{"compound": "CaScMg₆B₄", "space_group": "P3m1", "method": "r2SCAN", "magnetic moment [μB per atom]": 0.00}
{"compound": "TiSnS₄", "space_group": "P3m1", "system": "external pressure of 0.5 GPa", "method": "GLLB-SC", "theoretical band gap E_g [eV]": 0.94}